lithium copper indium sulfide LiCuIn$_2$S$_4$ (No. 82)
functional: PET-OMAD-S (machine-learned potential)
conventional cell volume: 343.5 Å³
number of atoms in the cell: 16

AuSbSSe (No. 160)
functional: MACE-MPA-0 (machine-learned potential)
unit-cell volume (hexagonal axes, 12 atoms): 358.6 Å³

3C-GeC
functional: GFN1-xTB (tight binding)
unit cell volume: 99.36 Å³
number of formula units Z: 4

Mo6Co16Si7 (Fm-3m)
functional: r²SCAN
unit-cell volume: 1334 Å³
number of formula units Z: 4

Pb$_2$AgClBr$_4$ (No. 12)
functional: PBEsol
unit-cell volume: 431.4 Å³
number of formula units Z: 2

Zn$_4$Si$_3$GeN$_8$ (No. 1)
functional: PBEsol
volume of the unit cell: 168.1 Å³
number of formula units Z: 1

C6HOF5 (P21/c)
functional: r²SCAN+rVV10
unit cell volume (Z = 4): 559.5 Å³

copper cadmium aluminum sulfide CuCdAlS$_3$ (No. 20)
functional: r²SCAN
cell volume (24 atoms): 491.8 Å³
volume per atom: 20.49 Å³